## MgHfF6 (Fm-3m)
r2SCAN meta-GGA results
cohesive energy with spin-orbit coupling: 5.62 eV/atom

## TiTe2 (P63mc)
r²SCAN+rVV10 results
elastic constant (C11): 78.2 GPa
elastic constant (C12): 20.5 GPa
elastic constant (C13): 14.2 GPa
elastic constant (C33): 33.3 GPa
elastic constant (C44): 9.2 GPa